First-principles data

DFT-PBEsol run on Ir4ZnB3 (space group Pmmm, No. 47), wavelength: 633, thickness: 10 finished: chroma C* = 2, share of sunlight that a flat surface absorbs = 45 %, transmittance of daylight through a film 10 nm thick = 28 %, width of the hyperbolic range of photon energy = 0.00 eV, contrast of the reflectance between polarisations at 633 nm = 13 points, mean absorption of a small sphere in water from 400 to 700 nm = 13.2 μm² per μm³
r2SCAN+rVV10 run on SrInN (space group P4/nmm, No. 129), wavelength: 633, thickness: 10 finished: chroma C* = 9, share of sunlight that a flat surface absorbs = 54 %, transmittance of daylight through a film 10 nm thick = 57 %, width of the hyperbolic range of photon energy = 0.67 eV, contrast of the reflectance between polarisations at 633 nm = 4 points
DFT-PBE run on YBiTe (space group P4/nmm), wavelength: 633, thickness: 10 finished: chroma C* = 8, share of sunlight that a flat surface absorbs = 48 %, transmittance of daylight through a film 10 nm thick = 34 %, width of the hyperbolic range of photon energy = 1.18 eV, contrast of the reflectance between polarisations at 633 nm = 8 points
DFT-PBE run on TiNb2C (space group I4/mmm, No. 139), wavelength: 450, thickness: 10 finished: chroma C* = 3, share of sunlight that a flat surface absorbs = 41 %, transmittance of daylight through a film 10 nm thick = 21 %, width of the hyperbolic range of photon energy = 0.00 eV, contrast of the reflectance between polarisations at 450 nm = 1 points
DFT-r2SCAN run on Pd8Pt11Zn5 (space group P4/mmm, No. 123) finished: chroma C* = 6, redness a* = 0.00, yellowness b* = 6, least plasma energy over polarisations = 2.84 eV, share of sunlight that a flat surface absorbs = 28 %, transmittance of daylight through a film 10 nm thick = 23 %
DFT-PBE run on Hf2Nb3 (space group I4/mmm, No. 139), wavelength: 633, thickness: 10 finished: chroma C* = 6, share of sunlight that a flat surface absorbs = 32 %, share of daylight that a film 10 nm thick passes = 34 %, width of the hyperbolic range of photon energy = 0.00 eV
DFT-r2SCAN run on YRuSiH (space group P4/nmm), wavelength: 633, thickness: 10 finished: chroma C* = 14, share of sunlight that a flat surface absorbs = 51 %, share of daylight that a film 10 nm thick passes = 33 %, width of the hyperbolic range of photon energy = 0.00 eV
r2SCAN+rVV10 run on Nb5B8Cl2 (space group Immm, No. 71), wavelength: 633, thickness: 10 finished: chroma C* = 10, share of sunlight that a flat surface absorbs = 40 %, share of daylight that a film 10 nm thick passes = 34 %, width of the hyperbolic range of photon energy = 0.27 eV
DFT-PBEsol run on Mg2PdGa (space group Fm-3m, No. 225), wavelength: 633, thickness: 10 finished: chroma C* = 6, share of sunlight that a flat surface absorbs = 21 %, share of daylight that a film 10 nm thick passes = 26 %, width of the hyperbolic range of photon energy = 0.00 eV
DFT-PBEsol run on TiW2B4 (space group Immm, No. 71), wavelength: 633, thickness: 10 finished: chroma C* = 5, share of sunlight that a flat surface absorbs = 37 %, transmittance of daylight through a film 10 nm thick = 25 %, width of the hyperbolic range of photon energy = 0.00 eV, contrast of the reflectance between polarisations at 633 nm = 1 points